r2SCAN predicts that Fe2Si [P-3m1] has a volume of 10.6 Å³/atom.
the Boltzmann equation for a metal (on r2SCAN's electron-phonon coupling, with PBEsol's spin-orbit correction) gives Ta4Mo3 [C2/m, #12] a mean free path of electrons at 300 K in r2SCAN, with any correction for spin-orbit coupling of 9.6 nm, a phonon-limited resistivity at 300 K in r2SCAN, with any correction for spin-orbit coupling of 10.24 μΩ cm, a resistivity at 300 K of a square wire 8 nm wide in r2SCAN, with any correction for spin-orbit coupling of 15.4 μΩ cm, a Drude lifetime of the electrons at 300 K in r2SCAN, with any correction for spin-orbit coupling of 13.3 fs, a ratio of the highest to the lowest resistivity by direction of 2.44 and a phonon-limited resistivity at 300 K along the best direction of 7.50 μΩ cm.
r2SCAN+rVV10 gives Ba2CuAu3Sb4 [P-4m2, #115] an interband ε2 (3 eV) of 13 and an interband ε2 (5 eV) of 7.5.
r2SCAN predicts that Zn3ZrO5 [Cmcm, #63] has a density of 6.59 g/cm³, an energy above competing phases of 148 meV/atom and a cohesive energy of 4.89 eV/atom.